DFT results

* Nb3SeI3Br4 [P3m1]: r2SCAN+rVV10 isochoric heat capacity (50 K) 102 J/(mol K), isochoric heat capacity (100 K) 190 J/(mol K), isochoric heat capacity (200 K) 246 J/(mol K), isochoric heat capacity (298 K) 261 J/(mol K), isochoric heat capacity (600 K) 271 J/(mol K), isochoric heat capacity (1000 K) 273 J/(mol K)
* Co3O2F4 [P21/c]: r2SCAN+U isochoric heat capacity (50 K) 21.6 J/(mol K), isochoric heat capacity (100 K) 76.5 J/(mol K), isochoric heat capacity (200 K) 150.3 J/(mol K), isochoric heat capacity (298 K) 182.7 J/(mol K), isochoric heat capacity (600 K) 212.4 J/(mol K), isochoric heat capacity (1000 K) 219.6 J/(mol K)
* La3MgIn3 [C2/m]: DFT (r2SCAN) energy above hull 35 meV/atom, cohesive energy 3.53 eV/atom, states at Fermi level 0.63 per eV per atom, unenhanced Sommerfeld coefficient 10.36 mJ/(mol K²), density 5.97 g/cm³
* CdMn7O12 [Im-3]: r2SCAN+U, harmonic ratio of the lowest phonon gap's upper edge to its lower (1 if there is no gap) by r2SCAN+U 1, zero-point energy by r2SCAN+U 61.8 meV per atom, vibrational entropy at 298 K by r2SCAN+U 406 J/(mol K)
* Ba4Ag3In [Pmm2]: DFT (r2SCAN) energy above hull 28 meV/atom, cohesive energy 2.71 eV/atom, states at Fermi level 0.62 per eV per atom, unenhanced Sommerfeld coefficient 11.68 mJ/(mol K²), density 5.45 g/cm³
* Gd5YN6 [C2/m]: DFT (r2SCAN) energy above hull 2 meV/atom, cohesive energy 6.22 eV/atom, states at Fermi level 0.02 per eV per atom, unenhanced Sommerfeld coefficient 0.6 mJ/(mol K²), density 8.69 g/cm³
* Ta2W4Mo [R-3m], uniaxial [0001] strain of -1.2%: PBEsol+DMFT electronic heat capacity coefficient γ 6.804 mJ/(mol K²)
* TiRhPdIn [I-4m2]: DFT (r2SCAN) energy above hull 23 meV/atom, cohesive energy 4.83 eV/atom, states at Fermi level 0.25 per eV per atom, unenhanced Sommerfeld coefficient 2.36 mJ/(mol K²), density 9.76 g/cm³
* IrCo [I41/amd], (001) surface, 7.4 Å film: PBEsol+DMFT electronic heat capacity coefficient γ 16.662 mJ/(mol K²)
* L12 Ni3Pd [Pm-3m]: PBEsol+DMFT electronic heat capacity coefficient γ 107.28 mJ/(mol K²)
* Sm3SbO7 [Cmcm]: DFT (r2SCAN) vibrational entropy (50 K) 21 J/(mol K), vibrational entropy (100 K) 67 J/(mol K), vibrational entropy (200 K) 162 J/(mol K), vibrational entropy (298 K) 241 J/(mol K), vibrational entropy (600 K) 409 J/(mol K), vibrational entropy (1000 K) 543 J/(mol K)
* La2SbAs [R-3m]: DFT (PBEsol) lowest optical phonon at the zone centre (negative if imaginary) 97.68 cm⁻¹, mean linear thermal expansion coefficient at 300 K 9.806 10⁻⁶/K, mean Grüneisen parameter at 300 K 1.431, heat capacity at constant pressure at 300 K 98.88 J/(mol K), entropy at 298.15 K 165.96 J/(mol K)